Ba2NiO6Rh (space group Fm-3m, cubic) by r²SCAN+U → mean combined spin moment of each Ni atom and the polarization it induces 2 μ_B, mean combined spin moment of each Rh atom and the polarization it induces 3 μ_B
Br4F2Rb2W (space group C2/m, monoclinic) by r²SCAN+U+rVV10 → mean combined spin moment of each W atom and the polarization it induces 2 μ_B
AgCrHfS4 (space group Imma, orthorhombic) by DFT (r2SCAN) → mean combined spin moment of each Cr atom and the polarization it induces 3 μ_B
LaPt2 (space group P6/mmm, hexagonal) by DFT (r2SCAN) → mean combined spin moment of each Pt atom and the polarization it induces 0.15 μ_B
K3MnO8Tl3 (space group R-3m, rhombohedral) by DFT (r2SCAN) → mean combined spin moment of each Mn atom and the polarization it induces 3 μ_B
Sr2TiMoO6 (space group P21/c) by r²SCAN+U → mean combined spin moment of each Mo atom and the polarization it induces 2 μ_B
ClFeO4W (space group P4/nmm, tetragonal) by DFT (r2SCAN) → mean combined spin moment of each Fe atom and the polarization it induces 4.92 μ_B
MnP-type ruthenium monophosphide by DFT (r2SCAN) → mean combined spin moment of each Ru atom and the polarization it induces 0.26 μ_B
Zn2InCr3S8 (space group R-3m) by DFT (r2SCAN) → mean combined spin moment of each Cr atom and the polarization it induces 3 μ_B
La2LiO6Tc (space group P2_1/c, monoclinic) by DFT (r2SCAN) → mean combined spin moment of each Tc atom and the polarization it induces 2 μ_B
F4LiPd (space group P2_1/c, monoclinic) by DFT (r2SCAN) → mean combined spin moment of each Pd atom and the polarization it induces 1 μ_B
C7H8MnO7 (space group P3_221, trigonal) by r²SCAN+rVV10 → mean combined spin moment of each Mn atom and the polarization it induces 5 μ_B
Al2Ti2Zr (space group P4/mbm, tetragonal) by DFT (r2SCAN) (remark: The state that began with all its spins parallel has moments of quite other sizes, and lies 37 meV per spin above this order in r2SCAN, which is far less than in the model. So its spins don't follow the model, and none of these values can be relied on) → mean combined spin moment of each Ti atom and the polarization it induces 1.59 μ_B
I4Li2V (space group Cmmm, orthorhombic) by r²SCAN+U+rVV10 → mean combined spin moment of each V atom and the polarization it induces 3 μ_B
Cl6IrZn (space group C2, monoclinic) by DFT (r2SCAN) → mean combined spin moment of each Ir atom and the polarization it induces 0.99 μ_B
I4InMnRb (space group P2_1/m, monoclinic) by r²SCAN+U+rVV10 → mean combined spin moment of each Mn atom and the polarization it induces 5 μ_B
copper germanate (space group C2/m, monoclinic) by r²SCAN+U+rVV10 → mean combined spin moment of each Cu atom and the polarization it induces 1 μ_B
BaLaFe2O6 (space group P4/mmm) by DFT (r2SCAN) → mean combined spin moment of each Fe atom and the polarization it induces 4.34 μ_B
CsTiF4 (space group P4/nmm) by r²SCAN+U → mean combined spin moment of each Ti atom and the polarization it induces 1 μ_B
BeCsGdS3 (space group Cmcm, orthorhombic) by r²SCAN+rVV10 → mean combined spin moment of each Gd atom and the polarization it induces 7 μ_B
BaAcCrO4 (space group I4mm) by DFT (r2SCAN) → mean combined spin moment of each Cr atom and the polarization it induces 2.94 μ_B
CsTlWBr6 (space group P-31c) by r²SCAN+U+rVV10 → mean combined spin moment of each W atom and the polarization it induces 2 μ_B
VMnAl (space group I4mm) by DFT (r2SCAN) → mean combined spin moment of each V atom and the polarization it induces 2.15 μ_B, mean combined spin moment of each Mn atom and the polarization it induces 2.74 μ_B
CoNa4O4 (space group P-1, triclinic) by r²SCAN+U → mean combined spin moment of each Co atom and the polarization it induces 5 μ_B